[r2SCAN shifted to the HSE06 gap] Rb2Cd3(SO4)3(OH)2·2H2O (No. 36): refractive index at 589 nm (along a) = 1.62, refractive index at 589 nm (along b) = 1.60, refractive index at 589 nm (along c) = 1.61
[PBEsol] InTiZr (No. 194): resistivity at 300 K = 54 μΩ cm
[derived from a search for surface states (r2SCAN)] CaAl2Si2-type As2BaMg2: share of the crystal's semilocal gap that the face keeps = 100 %
[r2SCAN+rVV10] Cs2NaP2Sc (No. 72): quadrupole coupling size (Na) = 2.83 MHz, highest NQR line (Na) = 1.63 MHz, field gradient Vzz (Sc) = -3.13 ×10²¹ V/m², field gradient's asymmetry (Sc) = 0.43, quadrupole coupling size (Sc) = 16.7 MHz, highest NQR line (Sc) = 3.50 MHz
[r2SCAN] CuGeLa (No. 109): quadrupole coupling size (Cu) = 49.3 MHz, highest NQR line (Cu) = 24.7 MHz, field gradient Vzz (Ge) = -1.49 ×10²¹ V/m², field gradient's asymmetry (Ge) = 0.59, quadrupole coupling size (Ge) = 7.06 MHz, highest NQR line (Ge) = 1.14 MHz
[r2SCAN+rVV10] a-Al2O3-SiO2-B2O3 (37.3 mol% Al2O3 and 11.9 mol% B2O3, balance SiO2) (remark: a learned potential made the glass): harmonic heat capacity (100 K) = 0.262 J/(g K), harmonic heat capacity (150 K) = 0.424 J/(g K), harmonic heat capacity (200 K) = 0.564 J/(g K), harmonic heat capacity (250 K) = 0.683 J/(g K), harmonic heat capacity (300 K) = 0.781 J/(g K), harmonic heat capacity (400 K) = 0.926 J/(g K)
[r2SCAN] Ac2BaO5Pt (No. 127): electron effective mass = 0.75 m_e
[PBEsol] GeLuZr (No. 129): elastic constant C33 = 205.8 GPa, elastic constant C44 = 52.40 GPa, Drude plasma energy (mean over directions) = 3.327 eV, Drude plasma energy (in the basal plane) = 3.671 eV, Drude plasma energy (along c) = 2.499 eV, resistivity times mean free path, ρλ (mean over directions) = 17.06 10⁻¹⁶ Ω m²
[r2SCANh] Mg2O4Pd (No. 65), point defect Ir_Pd, 1 in 4: net spin moment of the cell = 1 μB
[r2SCAN+rVV10] amorphous Al2O3-doped HfO2 (21.2 mol% Al2O3) (remark: a learned potential made the glass): electronic dielectric constant = 3.90, static dielectric constant = 16.5
[r2SCAN] CoReY (No. 74) (remark: with spin-orbit coupling): energy above competing phases = 91 meV/atom
[r2SCAN] AlFe6Si5 (No. 71): elastic constant (C11) = 488 GPa, elastic constant (C12) = 149 GPa, elastic constant (C13) = 167 GPa, elastic constant (C22) = 502 GPa, elastic constant (C23) = 150 GPa, elastic constant (C33) = 488 GPa
[r2SCAN] Ba2O6RbTe (No. 14): quadrupole coupling size (Ba) = 41.4 MHz, highest NQR line (Ba) = 21.4 MHz, field gradient Vzz (Te) = -5.25 ×10²¹ V/m², field gradient's asymmetry (Te) = 0.76
[r2SCAN] Ba2O5Y2 (No. 12): bulk over shear modulus = 2.44, longitudinal sound speed = 5.42 km/s, transverse sound speed = 2.79 km/s, mean sound speed = 3.13 km/s, Debye temperature = 359 K, minimum lattice thermal conductivity = 0.91 W/(m K)
[PET-OMat-S (machine-learned potential)] In5N3P2 (No. 166): elastic constant C44 = 57.05 GPa, Poisson's ratio (Hill average) = 0.325, longitudinal speed of sound in a polycrystal = 4.858 km/s, transverse speed of sound in a polycrystal = 2.473 km/s, elastic Debye temperature = 326.6 K
[N12] Al3Nb2TaTi3W3 (No. 44), +2% biaxial strain in the (001) plane (remark: without LO-TO splitting): highest zone-center phonon = 393 cm-1
[r2SCAN with HSE06 band edges] BaGe2P2 (No. 105), point defect O_P: zero phonon line (electron capture at charge 0) = 0.66 eV, relaxation energy (electron capture at charge 0) = 0.35 eV, mean phonon energy (electron capture at charge 0) = 23 meV, lower bound on the Huang Rhys factor (electron capture at charge 0) = 15.3, classical barrier to nonradiative capture (electron capture at charge 0) = 0.07 eV
[r2SCAN+rVV10] GeSSe (No. 25), at 300 K: lattice thermal conductivity within one 100 nm grain (a) = 19 W/(m K), lattice thermal conductivity within one 100 nm grain (b) = 14 W/(m K), lattice thermal conductivity within one 100 nm grain (c) = 0.65 W/(m K)
[r2SCAN] ScNbO4 (Pnc2) (remark: signs depend on the cell's orientation): ions' part of the Pockels coefficient (r42) = 5.69 pm/V, ions' part of the Pockels coefficient (r33) = 5.47 pm/V, ions' part of the Pockels coefficient (r23) = 4.17 pm/V, ions' part of the Pockels coefficient (r51) = 2.13 pm/V, ions' part of the Pockels coefficient (r13) = 1.86 pm/V
[r2SCAN] O8PbRaS2 (No. 26): computed least direct gap with spin-orbit coupling = 4.44 eV
[r2SCAN] Cs2F6S (No. 164): energy above hull = 65 meV/atom, cohesive energy = 3.30 eV/atom, density = 4.12 g/cm³
[r2SCANh] MoRbS2 (No. 11): volume = 23 Å³/atom
[PBE0] beta-Ga2O3 (No. 12), (Ti_Ga + O_i) complex: transition level above valence band (+2/+1) = 1.09 eV, transition level above valence band (+1/-1) = 2.83 eV
[DSH] BrIPb (No. 11), +1% biaxial strain in the (100) plane: computed smallest direct gap = 3.860 eV